[HSE06] IrO6Ru2 (P-3m1, no. 164), (0001) facet, 8.2 Å film: calculated energy gap = 0.0 eV
[LDA] C4MgN8Sn3 (R-3m, no. 166): calculated energy gap = 0.7 eV
[HSE06] GdGe28NaS24Se6 (P-1, no. 2): calculated energy gap = 1.7 eV
[r2SCAN] Pd3Sb2Y (C2/m, no. 12): calculated energy gap = 0.0 eV
[r2SCAN] C4Hf2NbW (R-3m, no. 166): calculated energy gap = 0.0 eV
[r2SCAN] Ni5Si (P-62m, no. 189), +0.75% uniaxial strain along [11-20]: calculated energy gap = 0.0 eV
[r2SCAN+D3(BJ)-ATM] CaInLa2S (P4/mmm, no. 123): calculated energy gap = 0.0 eV
[HSE06] MgO40Ti23 (Cm, no. 8): calculated energy gap = 1.6 eV
[r2SCAN] FeVZr (Amm2, no. 38): calculated energy gap = 0.0 eV
[r2SCAN] BaIn (Pm-3m, no. 221): calculated energy gap = 0.0 eV
[HISS+SOC] Pb3Mg2S5 (I4/mmm): calculated energy gap = 0.7 eV
[mBEEF] AgMgScSe3 (Cm, no. 8): calculated energy gap = 2.0 eV
[vdW-DF-cx] AsGa2InSb2 (P3m1, no. 156): calculated energy gap = 0.0 eV
[HSE06] AgCuZn4 (C2/m) (remark: doubtful: it relaxed to a cell whose proportions differ from the given one's by over 8%): calculated energy gap = 0.0 eV
[evGW0@r2SCAN] Al4PAsSb2 (Cm), -3% uniaxial strain along [001]: calculated energy gap = 1.5 eV
[HSE03] GeNi8Sn (C2/m, no. 12), on the lattice of Pd8SnGe: calculated energy gap = 0.0 eV
[HSE06] MnO6PdY2 (P21/c, no. 14): calculated energy gap = 1.7 eV
[GW (G0W0@r2SCAN)] CoF3 (C2/c, no. 15): calculated energy gap = 2.7 eV
[r2SCAN] V5Rh6Ni (Immm), -3% uniaxial strain along [100]: calculated energy gap = 0.0 eV
[LDA] B4GaP4Sb (I-4, no. 82): calculated energy gap = 1.0 eV
[r2SCAN+rVV10] IOPaTe (R3m, no. 160): calculated energy gap = 0.4 eV
[LDA] Al5As2N3 (Cm, no. 8): calculated energy gap = 0.0 eV
[HSE06] GaMoTe3 (P3): calculated energy gap = 1.4 eV
[r2SCAN] MgPd5 (C2/m, no. 12): calculated energy gap = 0.0 eV